Computed values

At the EAM (force field) level, CoCu (Amm2) shows a frequency of the lowest Γ-point optical mode (negative values denote imaginary frequencies) of 119.3 cm-1.
At the r2SCAN+rVV10 with HSE06 band edges level, Sn$_{In}$ in AgCd$_2$InSe$_4$ (I$\bar{4}$2m) (in the growth that favours it most) shows an E$_f$(q = +1, E$_F$ = E$_{VBM}$) of -0.48 eV and an E$_f$(q = 0, E$_F$ = E$_{VBM}$) of 0.70 eV.
At the r2SCAN and HSE06 level, Ag$_2$P$_2$O$_7$ (C2/m) shows a static ε$_r$ of 9.9.
At the HSE06 level, Ca$_4$YSe$_5$ (I4/mmm) (remark: doubtful: it includes the strain energy of another functional's geometry) shows an E$_f$ of -2.15 eV atom⁻¹.
According to HSE06, the (Si$_{Hf}$–Si$_{Hf}$) defect complex in m-HfO$_2$ (remark: some electrons of Si_Hf–Si_Hf(-4) may be the host's own; Si_Hf–Si_Hf(-4) may not be converged) has a metastable ε(3-/4-) − E$_v$ of 5.28 eV and a metastable E$_c$ − ε(3-/4-) of 0.41 eV.
At the r2SCAN with HSE06 band edges level, Sm$_{K}$ in K$_3$(SeO$_4$)F (I4/mcm) (site 8h at 0.19 0.69 0) (remark: further charges may be stable; 4f levels left out) shows an ε(2+/0) − E$_v$ of 3.95 eV and an E$_c$ − ε(2+/0) of 2.27 eV.
At the r2SCAN level, scheelite-type DyVO$_4$ shows an elastic stiffness constant C$_{11}$ of 266 GPa, an elastic stiffness constant C$_{12}$ of 133 GPa, an elastic stiffness constant C$_{13}$ of 108 GPa, an elastic stiffness constant C$_{33}$ of 232 GPa, an elastic stiffness constant C$_{44}$ of 63.4 GPa and an elastic stiffness constant C$_{66}$ of 79.2 GPa.
At the r2SCAN+rVV10 level, the LaCd(111)/TiO$_2$(101) (P4$_2$/mnm) interface shows a shortest nearest-neighbour distance across the interface of 2.27 Å and an interface dipole (ID) of -2.18 eV.
According to r2SCAN, RuIrP (F$\bar{4}$3m) has a volume-normalised absorption cross-section of a small spherical particle in water over 400–700 nm of 24 μm²/μm³ and a volume-normalised absorption cross-section of a small spherical particle in water over 700–1350 nm of 1.9 μm²/μm³.
According to r2SCAN, Ta2MoSi6 (C222) has a ρ$_{calc}$ of 8.212 g/cc, an average nearest-neighbour interatomic distance of 2.550 Å, an a-axis length of 4.706 Å, a cell length b of 8.245 Å, a unit-cell edge length c of 6.528 Å and an average distance from the Ta site to its 10 nearest neighbors of 2.679 Å.
According to PBEsol, MgAl$_2$GeO$_6$ (C2/c) has a separation of the closest pair of atoms of 1.753 Å.
At the r2SCAN level, a (010) slab of Y$_4$C$_7$ (P2$_1$/c) (outermost layer a half layer of Y, subsurface C) shows a WF of 2.80 eV.
At the HSE06+SOC level, electrons in Ca2(PO4)Cl (Pbcm) shows a Seebeck coefficient α for a doping density of 1e+18/cm³ at 300 K of -405 uV/K, a Seebeck coefficient α for a doping density of 1e+19/cm³ at 300 K of -214 uV/K and a Seebeck coefficient α for a doping density of 1e+20/cm³ at 300 K of -70 uV/K.
According to r2SCAN shifted to the HSE06 gap, BaAgIrF$_6$ (P312) has an index of refraction at 589 nm for light polarized perpendicular to the c-axis of 1.60 and a refractive index for 589 nm light polarised parallel to the c-axis of 1.58.
At the r2SCAN level, LiPt$_2$Al (I4/mmm) shows a L* of 84, a colour parameter a* of 0.00, a colour coordinate b* of 6 and a C* of 6.
At the HSE06 level, La2SiP4 (P21/m) shows a calculated VBM–CBM gap of 0.00 eV.